Computed values

When Y$_{4}$SiAsTe$_{2}$ (#10) is calculated with r2SCAN+rVV10, the arsenic 4p band centre (filled states only, Fermi level at zero) is -3.13 eV, the number of electrons in occupied 5s states per Te atom is 1.6, the tellurium 5s band centre (filled states only, Fermi level at zero) is -12.31 eV, the number of electrons in occupied 5p states per Te atom is 4.6 and the tellurium 5p band centre (filled states only, Fermi level at zero) is -3.94 eV.
We ran r2SCAN with HSE06's shift on amorphous Si–C–O–H (51 at.% Si, 25 at.% C, 5 at.% O and 19 at.% H, ρ = 1.943 g/cm³) (remark: a learned potential made the glass; this method failed a lab check: refractive index) and found that its refractive index at 633 nm is 2.596.
We ran DFT-r2SCAN on a (11$\bar{2}$2)-oriented surface of ZnCr$_{5}$S$_{6}$ (#162) and found that its surface energy per unit area is 0.54 J/m^2.
We ran DFT-HSE06 on W2TeSe3 (P-6m2) and found that its calculated energy gap is 1.18 eV.